According to r²SCAN, Ba2PbTiO6 in Fm-3m (partner: Ag(001)) has a r²SCAN adhesion energy per unit area on silver (001) of 1.20 J/m2 and a r2SCAN wetting ratio with Ag(001) of 0.60.
At the r²SCAN level, Sc2OSe2 in No. 12 (partner: Ag(001), face: (0 1 0)) shows a r²SCAN adhesion energy per unit area on silver (001) of 0.56 J/m2, a r2SCAN wetting ratio with Ag(001) of 0.28 and an interfacial energy with Ag(001) (r2SCAN) of 0.99 J/m2.